First-principles data

tetragonal In₂Ga₉Al (space group P4/mmm)
functional: r2SCAN meta-GGA
abs(CQ) for Al: 2.77 MHz
highest nuclear quadrupole resonance frequency of aluminum: 0.832 MHz

rhombohedral LaMg₂Al₉ (space group R3̄m)
functional: r2SCAN meta-GGA
abs(CQ) for Mg: 1.09 MHz
highest nuclear quadrupole resonance frequency of magnesium: 0.326 MHz

rhombohedral Na₂SrAg₂As₂ (space group R3̄m)
functional: r2SCAN meta-GGA
abs(CQ) for Sr: 3.20 MHz
highest nuclear quadrupole resonance frequency of strontium: 0.534 MHz
Vzz at the Ag nucleus: 17.9 ×10²¹ V/m²
ηQ(Ag): 0.00
Vzz at the As nucleus: -6.97 ×10²¹ V/m²
ηQ(As): 0.00

cubic EuMgNiH₄ (space group P2₁3)
functional: r2SCAN meta-GGA
abs(CQ) for Mg: 12.1 MHz
highest nuclear quadrupole resonance frequency of magnesium: 3.64 MHz
Vzz at the Ni nucleus: -3.15 ×10²¹ V/m²
ηQ(Ni): 0.00
abs(CQ) for Ni: 12.3 MHz
highest nuclear quadrupole resonance frequency of nickel: 6.16 MHz

monoclinic Tl₃Bi₂InTe₆ (space group C2/m)
functional: r2SCAN+rVV10
abs(CQ) for In: 19.4 MHz
highest nuclear quadrupole resonance frequency of indium: 3.20 MHz

tetragonal TaMoRh₆ (space group P4/mmm)
functional: r2SCAN meta-GGA
abs(CQ) for Mo: 0.391 MHz
highest nuclear quadrupole resonance frequency of molybdenum: 0.117 MHz

tetragonal Sc₅Ga₂Bi (space group I4/mcm)
functional: r2SCAN meta-GGA
abs(CQ) for Bi: 58.7 MHz
highest nuclear quadrupole resonance frequency of bismuth: 9.79 MHz

rhombohedral Nb₃Mo₃AlSn (space group R3)
functional: r2SCAN meta-GGA
abs(CQ) for Mo: 5.17 MHz
highest nuclear quadrupole resonance frequency of molybdenum: 1.46 MHz
Vzz at the Al nucleus: 0.01 ×10²¹ V/m²
Vzz at the Sn nucleus: 0.68 ×10²¹ V/m²
ηQ(Sn): 0.00

trigonal Sc₂Pt₄GaAl (space group P3̄m1)
functional: r2SCAN meta-GGA
abs(CQ) for Ga: 36.9 MHz
highest nuclear quadrupole resonance frequency of gallium: 18.5 MHz
Vzz at the Al nucleus: 3.21 ×10²¹ V/m²
ηQ(Al): 0.00
abs(CQ) for Al: 11.4 MHz
highest nuclear quadrupole resonance frequency of aluminum: 3.42 MHz

RbSc(CO3)2 (space group C2/c)
functional: r2SCAN meta-GGA
abs(CQ) for Sc: 8.87 MHz
highest nuclear quadrupole resonance frequency of scandium: 1.88 MHz
Vzz at the C nucleus: 2.88 ×10²¹ V/m²
ηQ(C): 0.06

hexagonal RbZnBe₃F₉ (space group P6̄c2)
functional: r2SCAN meta-GGA
abs(CQ) for Zn: 1.01 MHz
highest nuclear quadrupole resonance frequency of zinc: 0.303 MHz
Vzz at the Be nucleus: 0.22 ×10²¹ V/m²
ηQ(Be): 0.67
abs(CQ) for Be: 0.287 MHz
highest nuclear quadrupole resonance frequency of beryllium: 0.154 MHz

CaCo4Sn2Ge4 (space group I-42m)
functional: r2SCAN meta-GGA
abs(CQ) for Co: 29.4 MHz
highest nuclear quadrupole resonance frequency of cobalt: 5.76 MHz
Vzz at the Sn nucleus: 24.5 ×10²¹ V/m²
ηQ(Sn): 0.28
Vzz at the Ge nucleus: -16.8 ×10²¹ V/m²
ηQ(Ge): 0.16

orthorhombic RbScP₂S₆ (space group Fdd2)
functional: r2SCAN+rVV10
abs(CQ) for Sc: 7.15 MHz
highest nuclear quadrupole resonance frequency of scandium: 1.47 MHz
Vzz at the P nucleus: -0.172 ×10²¹ V/m²
ηQ(P): 0.87

cubic Ni₃Sb₄O₆F₆ (space group I4̄3m)
functional: r2SCAN+U
abs(CQ) for Sb: 510 MHz
highest nuclear quadrupole resonance frequency of antimony: 153 MHz
Vzz at the O nucleus: 9.52 ×10²¹ V/m²
ηQ(O): 0.83
abs(CQ) for O: 5.90 MHz
highest nuclear quadrupole resonance frequency of oxygen: 1.60 MHz

tetragonal ZrNb₂Al₅ (space group I4/mmm)
functional: r2SCAN meta-GGA
abs(CQ) for Nb: 34.8 MHz
highest nuclear quadrupole resonance frequency of niobium: 5.80 MHz

ScVN2 (space group P63/mmc)
functional: r2SCAN meta-GGA
abs(CQ) for V: 1.83 MHz
highest nuclear quadrupole resonance frequency of vanadium: 0.392 MHz
Vzz at the N nucleus: -0.89 ×10²¹ V/m²
ηQ(N): 0.00
abs(CQ) for N: 0.439 MHz
highest nuclear quadrupole resonance frequency of nitrogen: 0.329 MHz

CsTlMoBr6 (space group P-31c)
functional: r2SCAN+U+rVV10
abs(CQ) for Br: 170 MHz
highest nuclear quadrupole resonance frequency of bromine: 90.8 MHz

SrLaCuTeSe2 (space group Cmcm)
functional: r2SCAN+rVV10
abs(CQ) for La: 21.6 MHz
highest nuclear quadrupole resonance frequency of lanthanum: 4.56 MHz
Vzz at the Cu nucleus: 1.25 ×10²¹ V/m²
ηQ(Cu): 0.86
abs(CQ) for Cu: 6.65 MHz
highest nuclear quadrupole resonance frequency of copper: 3.71 MHz

tetragonal SrMnIrGe₂ (space group I4̄m2)
functional: r2SCAN meta-GGA
abs(CQ) for Mn: 9.38 MHz
highest nuclear quadrupole resonance frequency of manganese: 2.66 MHz
Vzz at the Ge nucleus: 8.11 ×10²¹ V/m²
ηQ(Ge): 0.53
abs(CQ) for Ge: 38.4 MHz
highest nuclear quadrupole resonance frequency of germanium: 6.26 MHz

monoclinic CaNiTi₂O₆ (space group C2/c)
functional: r2SCAN+U
abs(CQ) for Ni: 8.69 MHz
highest nuclear quadrupole resonance frequency of nickel: 4.43 MHz
Vzz at the Ti nucleus: -6.01 ×10²¹ V/m²
ηQ(Ti): 0.41
abs(CQ) for Ti: 35.9 MHz
highest nuclear quadrupole resonance frequency of titanium: 7.56 MHz

ScCrO2Cl2 (space group Pmm2)
functional: r2SCAN+U+rVV10
abs(CQ) for Cr: 8.55 MHz
highest nuclear quadrupole resonance frequency of chromium: 4.40 MHz

orthorhombic CuPtAsSe₂ (space group Cmc2₁)
functional: r2SCAN meta-GGA
abs(CQ) for As: 117 MHz
highest nuclear quadrupole resonance frequency of arsenic: 58.7 MHz

CsRbNpF6 (space group P-31c)
functional: r2SCAN+U
abs(CQ) for Rb: 12.4 MHz
highest nuclear quadrupole resonance frequency of rubidium: 6.18 MHz
Vzz at the F nucleus: 2.88 ×10²¹ V/m²
ηQ(F): 0.11

tetragonal MnNi₅Zn₂ (space group I4/mmm)
functional: r2SCAN meta-GGA
abs(CQ) for Zn: 3.87 MHz
highest nuclear quadrupole resonance frequency of zinc: 1.16 MHz

orthorhombic Y₂CoCuGe₄ (space group Amm2)
functional: r2SCAN meta-GGA
abs(CQ) for Cu: 1.73 MHz
highest nuclear quadrupole resonance frequency of copper: 0.875 MHz

monoclinic CuCr₂O₅ (space group C2/c)
functional: r2SCAN+U
abs(CQ) for Cr: 11.8 MHz
highest nuclear quadrupole resonance frequency of chromium: 6.79 MHz

trigonal AuBiAs (space group P3m1)
functional: r2SCAN meta-GGA
abs(CQ) for As: 19.6 MHz
highest nuclear quadrupole resonance frequency of arsenic: 9.82 MHz

orthorhombic TiV₁₄Cr (space group Cmmm)
functional: r2SCAN meta-GGA
abs(CQ) for Cr: 0.903 MHz
highest nuclear quadrupole resonance frequency of chromium: 0.453 MHz

orthorhombic LuCuGa₂ (space group Cmcm)
functional: r2SCAN meta-GGA
abs(CQ) for Cu: 6.68 MHz
highest nuclear quadrupole resonance frequency of copper: 3.80 MHz
Vzz at the Ga nucleus: 4.36 ×10²¹ V/m²
ηQ(Ga): 0.05
abs(CQ) for Ga: 18.0 MHz
highest nuclear quadrupole resonance frequency of gallium: 9.01 MHz

Cs2KTe3 (space group Cmcm)
functional: r2SCAN+rVV10
abs(CQ) for K: 1.85 MHz
highest nuclear quadrupole resonance frequency of potassium: 1.04 MHz

Cs2SrSnBr6 (space group P4/mmm)
functional: r2SCAN+rVV10
abs(CQ) for Sr: 14.0 MHz
highest nuclear quadrupole resonance frequency of strontium: 2.34 MHz
Vzz at the Sn nucleus: 1.68 ×10²¹ V/m²
ηQ(Sn): 0.00

C11H14ClNO2 (space group P21)
functional: r2SCAN+rVV10
abs(CQ) for Cl: 68.5 MHz
highest nuclear quadrupole resonance frequency of chlorine: 34.3 MHz